Calculated properties

When rhombohedral NiMn₂Ti₃(PO₄)₆ (R3) is calculated with r²SCAN+U, the electric field gradient Vzz at Ni is 0.56 ×10²¹ V/m², the quadrupole asymmetry parameter for nickel is 0.00, the Ni NQCC (absolute value) is 2.20 MHz and the max. NQR freq. (Ni) is 1.10 MHz.
When Ga(W) in 2H-WSe₂ (P6₃/mmc) is calculated with r²SCAN+rVV10 with HSE06 band edges (remark: further charges may be stable), the FWHM at 300 K of the luminescence from electron capture by a centre of charge 0 is 0.16 eV.
When monoclinic Hf₂TiNi₃PdAs₄ (Pm) is calculated with DFT (r2SCAN), the density of states at the Fermi level is 0.13 per eV per atom.
We ran DFT (r2SCAN) on Zr4MgSn (I422) and found that its crystal density is 6.193 g/cm³, its average nearest-neighbor distance is 2.867 Å, its unit-cell parameter a is 6.965 Å, its c is 5.615 Å and its average of the 10 shortest interatomic distances from the Mg site is 2.970 Å.
When hexagonal ordered In₁.₅Al₀.₅O₃ (P6̄m2) (uniaxial strain ∥ [112̄0]: +1.6%, transverse dimensions constant) is calculated with DFT (PBEsol), the E_strain is 2.077 meV/atom and the σ (uniaxial, tension positive) is 3.974 GPa.
We ran DFT (r2SCAN) on monoclinic MnIr₂Te₆ (C2/m) and found that its average QTAIM atomic volume of Mn is 12.8 Å³, its average QTAIM atomic volume of Ir is 20.6 Å³ and its average QTAIM atomic volume of Te is 28.8 Å³.
We ran r²SCAN+rVV10 on hexagonal Ba₂Mn₂Bi₂O (P6₃/mmc) and found that its me* in the ab plane is 0.37 m_e and its electron effective mass along c is 1.1 m_e.
We ran DFT (r2SCAN) on Na4Bi2O5 (P-1) and found that its ΔE_hull is 12 meV/atom, its cohesive energy is 3.62 eV atom⁻¹, its crystal density is 5.70 g/cm³ and its formation enthalpy with spin-orbit coupling is -1.459 eV atom⁻¹.
When Fe substituting for Cd in chalcopyrite CdSnAs2 (I-42d) (1 in 8) is calculated with r²SCAN+rVV10 (remark: doubtful: it includes the strain energy of another functional's geometry), the ΔE_sub is 0.96 eV.
We ran DFT (r2SCAN) on rhombohedral MnAuS₂ (R3̄m) and found that its Mn local moment is 3.84 μB and its S local moment is -0.06 μB.
When trigonal AlSnSbO₆ (P3̄1c) is calculated with DFT (r2SCAN), the K/G is 1.76, the longitudinal sound velocity is 7.73 km s⁻¹, the transverse sound velocity is 4.40 km s⁻¹, the mean sound velocity vm is 4.89 km s⁻¹, the θD is 662 K and the glass limit of κ_lat is 1.9 W/(m K).
When ZrCo4Sn (F-43m) is calculated with DFT (r2SCAN), the Curie temperature TC is 1250 K, the T_ord (mean field) is 1840 K, the TCW is 1840 K and the width of the magnon spectrum is 849 meV.
We ran DFT (r2SCAN) on monoclinic LaHfAuAs₃ (P2₁/m) and found that its La 5d PDOS at EF (states/eV/La atom) is 0.24, its La 4f PDOS at EF (states/eV/La atom) is 0.072, its Hf 5d PDOS at EF (states/eV/Hf atom) is 0.24, its Au 5d PDOS at EF (states/eV/Au atom) is 0.15, its As 4s PDOS at EF (states/eV/As atom) is 0.007 and its As 4p PDOS at EF (states/eV/As atom) is 0.38.
When tetragonal CrRh₂Ir₅ (I4/mmm) is calculated with DFT (r2SCAN), the average QTAIM atomic volume of Cr is 8.7 Å³, the average QTAIM atomic volume of Rh is 13.2 Å³ and the average QTAIM atomic volume of Ir is 15.2 Å³.
We ran hybrid DFT (HSE06) on rhombohedral SmCuO₂ (R3̄m) and found that its electronic dielectric constant is 4.10, its optical index n is 2.02, its n_max − n_min is 0.136, its below-gap reflectance is 0.115 and its optical polarizability is 7.99 Å³ per formula unit.
When SrCa2Ir (Cmcm) is calculated with DFT (r2SCAN), the real dielectric function ε1(633 nm) is -1.4 and the imaginary part of the relative permittivity at 633 nm is 15.
When Pd(Cu) in hexagonal CaCu₂Ga₃ (P6/mmm) (sublattice concentration 1/12) is calculated with DFT (PBEsol), the electronic DOS in a window of about ±0.4 eV centered on the Fermi energy is 0.275 states/eV per atom.
When triclinic C₁₉H₁₆CrO₃Si (P1̄) is calculated with r²SCAN+rVV10, the mean atoms-in-molecules (AIM) charge on Cr is 1.19 e, the mean atoms-in-molecules (AIM) charge on Si is 2.97 e and the mean atoms-in-molecules (AIM) charge on O is -1.24 e.
When monoclinic Ti₄Ta₂C₃P₃ (C2/c) is calculated with DFT (r2SCAN), the ΔEf is -1.09 eV atom⁻¹.
We ran HSEsol on tetragonal Sc₂OsPd (P4/mmm) and found that its V/N is 16.6 Å³/atom.
We ran r²SCAN+rVV10 on orthorhombic Cd₃AsCl₃ (Pnma) and found that its band gap pressure coefficient is 7.1 meV/GPa, its calculated band gap volume deformation potential is -0.26 eV, its calculated aV (lowest direct gap) is 0.08 eV and its bulk modulus B is 36.4 GPa.
When orthorhombic TlMn₂OsO₈ (Cmmm) is calculated with r²SCAN+U, the Mn spin moment magnitude (with SOC) is 3.17 μB and the Os spin moment magnitude (with SOC) is 0.40 μB.
When monoclinic Gd₅V₂O₁₂ (C2) (at T = 600 K) is calculated with r²SCAN+U, the median mean free path of heat carriers is 28 nm, the median heat-carrier speed is 2.9 km s⁻¹ and the median relaxation time τ of the heat carriers is 8.3 ps.
When Li(Cd) in rhombohedral ordered Mg₀.₅Cd₀.₅Se (R3m) is calculated with r²SCAN+rVV10 with HSE06 band edges (remark: further charges may be stable), the ZPL position for electron capture by a center of charge 0 is 1.83 eV, the Franck–Condon shift for electron capture at charge 0 is 0.56 eV, the avg. phonon energy (e⁻ capture at q = 0) is 29 meV, the lower bound on the HR factor for electron capture at charge 0 is 19.3, the classical barrier for nonradiative electron capture in the 0 charge state is 0.73 eV and the peak emission energy Eem for electron capture at charge 0 (if radiative) is 1.28 eV.